DFT results

With PBEsol, quasi-harmonic to first order, at constant pressure, we obtain for B2PrRe2 [Fddd, no. 70] an isobaric heat capacity Cp at 300 K (PBEsol) of 104.5 J/(mol K).
With PBEsol, quasi-harmonic to first order, at constant pressure, with the electrons' part, if any, we obtain for CuSi4P3 [Pmm2] an isobaric heat capacity Cp at 300 K (PBEsol) of 164.8 J/(mol K).
Calculations on Al3CoO6 [R3, no. 146] with PBEsol, quasi-harmonic to first order, at constant pressure, with the electrons' part, if any yield an isobaric heat capacity Cp at 300 K (PBEsol) of 166 J/(mol K).
With PBEsol, quasi-harmonic to first order, at constant pressure, with the electrons' part, if any, we obtain for As6Mg5Rh6 [Im-3m, no. 229] an isobaric heat capacity Cp at 300 K (PBEsol) of 406 J/(mol K).
With PBEsol, quasi-harmonic to first order, at constant pressure, we obtain for hexagonal ReB2 [P63/mmc] an isobaric heat capacity Cp at 300 K (PBEsol) of 47.4 J/(mol K).
Experiment gives AlP (zincblende, F-43m) a heat capacity of 42 J/(mol K) (298.15 K). Calculations on AlP [P42/mnm] with PBEsol, quasi-harmonic to first order, at constant pressure yield an isobaric heat capacity Cp at 300 K (PBEsol) of 41.6 J/(mol K).
With PBEsol, quasi-harmonic to first order, at constant pressure, we obtain for RbNaO [P4/nmm] an isobaric heat capacity Cp at 300 K (PBEsol) of 74.4 J/(mol K).
With PBEsol, quasi-harmonic to first order, at constant pressure, with the electrons' part, if any, we obtain for Sc2Re3Al [P63/mmc] an isobaric heat capacity Cp at 300 K (PBEsol) of 142.2 J/(mol K).
Calculations on NaHoO2 [R-3m] with PBEsol, quasi-harmonic to first order, at constant pressure yield an isobaric heat capacity Cp at 300 K (PBEsol) of 87.2 J/(mol K).
With PBEsol, quasi-harmonic to first order, at constant pressure, with the electrons' part, if any, we obtain for fergusonite NbO4Tb an isobaric heat capacity Cp at 300 K (PBEsol) of 116.4 J/(mol K).
With PBEsol, quasi-harmonic to first order, at constant pressure, we obtain for NaSbZn [P4/nmm, no. 129] an isobaric heat capacity Cp at 300 K (PBEsol) of 75.6 J/(mol K).
With PBEsol, quasi-harmonic to first order, at constant pressure, with the electrons' part, if any, we obtain for D03 Mg3Tb an isobaric heat capacity Cp at 300 K (PBEsol) of 97.6 J/(mol K).